CsHgScBr6 in P312 was studied in r²SCAN+rVV10, where its cesium 5p occupation number per atom equals 6.0, its barycentre of the filled part of the Cs 5p band referenced to the valence band edge E_v equals -6.74 eV, its mercury 5d occupation number per atom equals 10, its barycentre of the filled part of the Hg 5d band referenced to the valence band edge E_v equals -5.36 eV, its scandium 3d occupation number per atom equals 1.5 and its bromine 4p occupation number per atom equals 5.5.